DFT results

formula  space group  case  functional  remark  result
amorphous Si87Al13 oxide  -  -  r²SCAN+rVV10  a learned potential made the glass; the cells have voids  minimum thermal conductivity at room temperature (Cahill-Pohl model) 1.1 W m⁻¹ K⁻¹; high-temperature k<sub>min</sub> from the Cahill model 1.2 W m⁻¹ K⁻¹; longitudinal elastic wave speed 6.00 km/s; transverse sound speed c<sub>T</sub> 3.65 km/s
tetragonal HfSiS(001) deposited on cubic YH<sub>2</sub>(110)  -  -  r²SCAN+rVV10  -  work of separation per unit area 1.43 J/m²; smallest cross-interface atomic separation 2.68 Å; Φ(HfSiS) − Φ(YH<sub>2</sub>) 3.01 eV
ClI<sub>2</sub>Sc<sub>2</sub>  #12  -  r²SCAN+rVV10  -  formation energy relative to the convex hull 6 meV per atom; E<sub>coh</sub> 4.00 eV atom⁻¹; mass density 4.02 g/cc; heat of formation with spin-orbit effects included -1.463 eV atom⁻¹
GeNbTa  #69  under uniaxial strain of +2% in the [001] direction  DFT (PBEsol)  -  lowest Γ-point phonon frequency excluding acoustic modes (imaginary reported as negative) 86.41 cm^-1
Ge<sub>5</sub>Sc<sub>2</sub>  #59  -  r2SCAN meta-GGA  -  mean atoms-in-molecules (AIM) charge on Sc 1.50 e; mean atoms-in-molecules (AIM) charge on Ge -0.60 e
Ca<sub>3</sub>Na<sub>3</sub>O<sub>8</sub>Os  #166  -  r2SCAN meta-GGA  -  formation enthalpy -2.18 eV atom⁻¹
CuNi<sub>5</sub>Sb<sub>2</sub>  #139  -  PBEsol+DMFT  -  maximum long-time d-shell magnetic moment in the paramagnetic phase 0.126 μ_B; highest instantaneous on-site magnetic moment of the d electrons 0.984 μ_B; ratio of the quasiparticle effective mass to the band mass 1.478
Ge<sub>4</sub>Pd<sub>2</sub>Y<sub>3</sub>  #12  -  r2SCAN meta-GGA  -  atomic volume 20.1 A^3/atom
alpha-La<sub>2</sub>S<sub>3</sub>  -  substitutional O on the S site, crystallographic site 4c, frac. coords. [0.01, 0.25, 0.39]  r²SCAN+rVV10 with HSE06 band edges  -  ZPL (e⁻ capture at q = +1) 1.47 eV; relaxation energy for electron capture in charge state +1 0.74 eV; ⟨ħω⟩ (e⁻ capture, initial q = +1) 32 meV; lower bound on the HR factor for electron capture at charge +1 23.5; classical electron capture barrier for charge state +1 0.18 eV; emission peak energy for radiative electron capture in charge state +1 0.72 eV
FeMo<sub>6</sub>N<sub>2</sub>Rh<sub>3</sub>  #4  -  r2SCAN meta-GGA  -  formation enthalpy -0.28 eV atom⁻¹
Cl<sub>6</sub>LiMnNa  #149  -  r²SCAN+U  -  J<sub>s</sub> 0.17 T
FeRuSnZr  #216  uniaxially strained by +2.4% along [110], zero transverse strain  MACE-MPA-0 (machine-learned potential)  -  lowest Γ-point phonon frequency excluding acoustic modes (imaginary reported as negative) 166.8 cm^-1
monolayer SnS2 on Cr(100)  -  -  r²SCAN+rVV10  the sheet didn't stay whole  work of separation without relaxation 8.262 J/m²; interlayer distance 1.254 Å; work function Φ of the contact 4.158 eV; change in E<sub>vac</sub> after adding the 2D layer 1.517 eV
Al<sub>2</sub>LiMgPd<sub>2</sub>  #164  -  r2SCAN meta-GGA  -  Mg NQCC (absolute value) 8.19 MHz; highest Mg NQR frequency 2.46 MHz; main component V<sub>zz</sub> of the EFG tensor at Pd -0.97 ×10²¹ V/m²; η of the EFG at Pd 0.00; Pd NQCC (absolute value) 15.4 MHz; highest Pd NQR frequency 4.63 MHz
tetragonal F<sub>2</sub>Pd  -  -  r2SCAN meta-GGA  -  ΔE to next VB (same spin) 0.37 eV
Cd<sub>2</sub>Se<sub>3</sub>Zn  #44  -  AMSET without the carriers' screening of phonons (r²SCAN's bands fitted to HSE06's, with spin-orbit coupling)  -  electron mobility at 900 K (AMSET) 95 cm² V⁻¹ s⁻¹; peak n-type thermoelectric power factor S²σ at 900 K from AMSET 4.8 μW/(cm K²); S (AMSET, n<sub>e</sub> = 10¹⁹ cm⁻³, T = 900 K) -189 μV/K; zT_max (n-type, 900 K, assumed κ<sub>lat</sub>) 0.33; second-best-axis μ<sub>n</sub> at 900 K computed with AMSET 96 cm² V⁻¹ s⁻¹; electron POP scattering rate at 900 K (undoped crystal) 121.9 per ps
H<sub>6</sub>IrMgTl  #149  -  r2SCAN meta-GGA  -  average electron effective mass 0.49 mₑ
PrAgPb  P63mc  -  r2SCAN meta-GGA  -  mean atoms-in-molecules (AIM) charge on Pr 1.48 e; mean atoms-in-molecules (AIM) charge on Ag -0.63 e; mean atoms-in-molecules (AIM) charge on Pb -0.85 e
Bi<sub>3</sub>O<sub>16</sub>V<sub>4</sub>Y  #21  conduction electrons  HSE06+SOC  -  (PF/τ)_max (300 K) 14 ×10¹⁰ W/(m K² s); (PF/τ)_max (600 K) 23 ×10¹⁰ W/(m K² s); (PF/τ)_max (900 K) 29 ×10¹⁰ W/(m K² s)
Fe<sub>2</sub>ILa<sub>2</sub>  #194  -  r²SCAN+rVV10  -  mean Bader basin volume V<sub>Bader</sub> of La 25.2 Å³; mean Bader basin volume V<sub>Bader</sub> of Fe 20.2 Å³; mean Bader basin volume V<sub>Bader</sub> of I 42.3 Å³
C<sub>4</sub>CoHgN<sub>4</sub>Se<sub>4</sub>  #82  -  r2SCAN meta-GGA  -  elastic constant C<sub>11</sub> 24.6 GPa; elastic constant C<sub>12</sub> 7.2 GPa; elastic constant C<sub>13</sub> 7.7 GPa; elastic constant C<sub>33</sub> 8.2 GPa; elastic constant C<sub>44</sub> 4.8 GPa; elastic constant C<sub>66</sub> 2.6 GPa
AmIrO<sub>6</sub>Ra<sub>2</sub>  #225  -  r2SCAN meta-GGA  -  J<sub>s</sub> 0.30 T; spin polarization at the Fermi level 100 %
F<sub>6</sub>SiSr  #225  -  r2SCAN meta-GGA  -  mean atoms-in-molecules (AIM) charge on Sr 1.78 e; mean atoms-in-molecules (AIM) charge on Si 3.43 e; mean atoms-in-molecules (AIM) charge on F -0.87 e
C<sub>6</sub>CaMgN<sub>6</sub>O<sub>6</sub>Sr  #146  -  HSE06 hybrid DFT  -  formation enthalpy -1.23 eV atom⁻¹